[r²SCAN+U] RbUO3 (space group Pm-3m): calculated density = 7.57 g cm⁻³, energy above the convex hull of competing phases = -60 meV/atom
[r²SCAN+U] manganese(II) metaphosphate (MnP2O6) (space group C2/c), evaluated at temperature T = 600 K: κL = 2.4 W m-1 K-1, isotope-pure lattice thermal conductivity (LTC) = 2.4 W m-1 K-1, lattice thermal conductivity at a grain size of 100 nm = 2.2 W m-1 K-1, thermal diffusivity of the lattice = 0.81 mm²/s, constant-volume volumetric heat capacity ρc_v = 2.91 MJ/(m³ K), heat-capacity-weighted anharmonic phonon linewidth as a percentage of frequency = 4.9
[r²SCAN+rVV10] Gd2GeAt2 (space group R-3m): enthalpy of formation = -1.24 eV per atom
[r²SCAN shifted to the HSE06 gap] AlBa2O6Te (space group R-3m): energy at which direct absorption first reaches 1 per micrometre = 4.06 eV, computed E_onset − Eg = 0.48 eV, energy at which direct absorption first reaches 10 per micrometre = 4.79 eV, 589 nm absorption coefficient due to k-conserving transitions = 0.00 per μm, photovoltaic efficiency limit of a 0.5 μm film from direct optical transitions = 0.0 %
[HSE06 with spin–orbit coupling] Ag2MgSnS4 (space group P-42m), holes: peak relaxation-time-normalized power factor at 300 K = 13 ×10¹⁰ W/(m K² s), peak relaxation-time-normalized power factor at 600 K = 38 ×10¹⁰ W/(m K² s), peak relaxation-time-normalized power factor at 900 K = 56 ×10¹⁰ W/(m K² s)
[DFT (PBEsol)] AlAs6In6P (space group R3m), -1% equibiaxial strain in (0001): mean atomic volume = 26.6 Å³/atom
[r²SCAN with HSE06 band edges] FO3TaZn (space group P-1), Li at the Zn position (remark: further charges may be stable): no-phonon line energy for electron trapping by the defect in charge state 0 = 4.74 eV, relaxation energy for electron capture in charge state 0 = 1.42 eV, average phonon energy ⟨ħω⟩ for electron trapping at a defect of charge 0 = 68 meV, lower bound on the Huang–Rhys factor S for electron capture in charge state 0 = 21.0, classical energy barrier to non-radiative electron capture by the defect in charge state 0 = 1.94 eV, luminescence band maximum for radiative capture of an electron by the defect with charge 0 = 3.32 eV
[DFT (r2SCAN)] FO3ScTe (space group Pnna): electric field gradient Vzz at Te = -47.6 ×10²¹ V/m², quadrupole asymmetry parameter for tellurium = 0.15, electric field gradient Vzz at F = 5.12 ×10²¹ V/m², quadrupole asymmetry parameter for fluorine = 0.01
[r²SCAN+rVV10] CuFeBr2I2 (space group P1), +1% biaxial strain in the (010) plane (remark: doubtful: it relaxed to a cell whose proportions differ from the given one's by over 8%): magnetic moment = 0.00 μB/atom
[hybrid DFT (HSE06)] ordered GeTe0.8S0.2 (010) surface (space group Imm2), top layer Te, then Ge, from the bulk band edges: surface ionisation energy = 4.49 eV
[DFT (r2SCAN)] In3AlAs2Sb2 (space group R3m), Mg substituting for In (next to 4 Sb), 16.7% Mg: unit cell dimension a = 4.341 angstrom, unit-cell edge length c = 44.11 angstrom, average distance from the impurity site to the 4 nearest atoms = 2.809 angstrom, relative change in mean atomic volume = -1.089 %
[DFT (r2SCAN)] Al2CuNTi3 (space group Fd-3m): electric field gradient Vzz at N = -0.43 ×10²¹ V/m², quadrupole asymmetry parameter for nitrogen = 0.00, abs(CQ) for N = 0.212 MHz, N NQR frequency ν_NQR (highest line) = 0.159 MHz
[hybrid DFT (HSE06)] Co2SrZr (space group P4/mmm) (remark: doubtful): elastic tensor component C44 = 32.47 GPa, Poisson's ratio νH in the Hill approximation = 0.221, longitudinal acoustic velocity (polycrystalline average) = 4.260 km s⁻¹, polycrystalline transverse sound velocity = 2.550 km s⁻¹, Debye temperature ΘD from the average sound velocity = 303.1 K
[r²SCAN+U+rVV10] Br8Fe2Tl (space group C2/m): dNN(Fe–Br) = 2.30 angstrom, dNN(Tl–Br) = 2.92 angstrom
[r²SCAN+U] Cu3F8Rh (space group P1): magnetic moment = 0.17 μB/atom
[r²SCAN+rVV10] I2NpSe2 (space group C2/m): crystal binding energy relative to isolated atoms = 3.71 eV per atom, calculated density = 6.00 g cm⁻³, SOC-corrected formation energy = -1.042 eV per atom